{"formula": "CeB2C", "sg": "R-3m", "case": "(10-11) surface, ending in half a plane of B2C over Ce", "xc": "r2SCAN", "m_loc of the uppermost Ce sites [Bohr magnetons]": 0.73}
{"formula": "Au6ClInO8", "sg": "Fm-3m", "xc": "HSE06", "computed band gap with SOC [eV]": 0.10, "computed lowest direct energy gap with spin–orbit effects [eV]": 0.10}
{"formula": "Fe(111)/InSiTe3(0001)", "xc": "r2SCAN+rVV10", "shortest nearest-neighbour distance across the interface [Å]": 2.19, "dipole potential step across the interface [eV]": -0.966}
{"formula": "NiRhScZn", "sg": "F-43m", "case": "neutral Sc-on-Zn antisite defect, calculated in a cell of 32 atoms", "xc": "WC", "electronic density of states near the Fermi level (within about 0.4 eV) [states/eV per atom]": 0.502}
{"formula": "InLa3O", "sg": "P4/mmm", "xc": "PBEsol", "intrinsic resistivity at 300 K [micro-ohm cm]": 35.9}
{"formula": "Ca4Hf4O11", "sg": "Pm", "xc": "r2SCAN + spin-orbit coupling", "remark": "The undoped crystal's own electrons and holes change the coefficient by 10 μV/K or more up to 10¹⁸ per cm³ at 900 K, and the second set's often at heavier doping and lower temperature too. Those values hang on the gap, and on giving electrons and holes the same relaxation time. r2SCAN usually makes a gap too narrow. HSE06 gives these bands a gap of 1.52 eV", "undoped electrical conductivity over relaxation time along the best-conducting direction at 600 K [×10¹⁸ per Ω m s]": 0.00078, "undoped electrical conductivity over relaxation time along the best-conducting direction at 900 K [×10¹⁸ per Ω m s]": 0.026, "second-largest principal value of intrinsic σ/τ at 600 K [×10¹⁸ per Ω m s]": 0.00065, "second-largest principal value of intrinsic σ/τ at 900 K [×10¹⁸ per Ω m s]": 0.025, "σ/τ (no doping, third principal direction, T = 600 K) [×10¹⁸ per Ω m s]": 0.00023, "σ/τ (no doping, third principal direction, T = 900 K) [×10¹⁸ per Ω m s]": 0.0083}
{"formula": "C12H14Cl2N2OSZn", "sg": "P-1", "xc": "r2SCAN+rVV10", "EFG Vzz (Zn) [×10²¹ V/m²]": 4.73, "asymmetry parameter of the electric field gradient at Zn": 0.66, "magnitude of e²qQ/h at the Zn site [MHz]": 13.9, "maximum zinc nuclear quadrupole resonance (NQR) frequency [MHz]": 3.90, "EFG Vzz (O) [×10²¹ V/m²]": 16.9, "asymmetry parameter of the electric field gradient at O": 0.09}
{"formula": "AlGaTa6", "sg": "R-3", "xc": "r2SCAN", "ε2^inter(3 eV)": 17, "ε2^inter(5 eV)": 10}
{"formula": "Ag9BaPd3", "sg": "C2/m", "xc": "r2SCAN", "EFG Vzz (Ba) [×10²¹ V/m²]": -1.90, "asymmetry parameter of the electric field gradient at Ba": 0.75, "magnitude of e²qQ/h at the Ba site [MHz]": 10.8, "maximum barium nuclear quadrupole resonance (NQR) frequency [MHz]": 5.90}
{"formula": "Br4Cs2Mg", "sg": "I4/mmm", "xc": "PBEsol", "static relative permittivity": 7.7}
{"formula": "AlCs4Ga5", "sg": "C2", "xc": "r2SCAN", "energy offset between the first and second valence bands [eV]": 0.48}
{"formula": "film of Cu(100) on InNbO4(010)", "xc": "r2SCAN+rVV10 with HSE06 band edges", "remark": "this method failed a lab check: a barrier's change between two metals on one substrate", "n-SBH [eV]": 1.42, "p-SBH [eV]": 3.45}
{"formula": "FeO12Pu3Rb2", "sg": "C2/m", "xc": "r2SCAN", "Js [T]": 0.38}
{"formula": "Al6PAs2Sb3", "sg": "P3m1", "case": "+0.75% biaxial strain in the (0001) plane", "xc": "PBEsol", "average volume per atom [Å³/atom]": 25.8}
{"formula": "CCa2IrZn", "sg": "P4/mmm", "xc": "r2SCAN", "average volume per atom [Å³/atom]": 19.9}
{"formula": "BiInO3/La0.5Bi0.5ScO3 on BiInO3(001)", "xc": "a dielectric-dependent hybrid + spin-orbit coupling", "remark": "this method failed a lab check: barrier for electrons", "barrier height for electrons going from the first layer to the second layer [eV]": 0.256}